Calculated properties

| compound | space group | method | result | lab value |
|---|---|---|---|---|
| CeTa3O9 | C2/m | r2SCAN+U shifted to the HSE06 gap | calculated onset above band gap 0.25 eV; onset of direct absorption at 10 per μm 5.63 eV; direct absorption at 589 nm 0.00 per μm; efficiency of an ideal solar cell 0.5 μm thick by direct absorption 5.4 % | - |
| CsFeMo2O8 | P-3m1 | r2SCAN+U | electron mass (in the ab plane) 2.2 m_e | - |
| I4/m Hf5Te4(100) on P3121 Te(10-10), fit 2 | - | r2SCAN+rVV10 | shortest distance across 2.83 Å; interface dipole -1.30 eV | - |
| monoclinic alumina (Al2O3) | C2/m, No. 12 | DFT-r2SCAN | electronic permittivity 2.85; lowest optical vibration at Γ 158 cm⁻¹; highest vibration at Γ, with the longitudinal shift 966 cm⁻¹ | Al2O3 (sapphire, R-3c): electronic permittivity = 3.071 (single crystal, extrapolated from visible refractive index, refractive index dispersion) |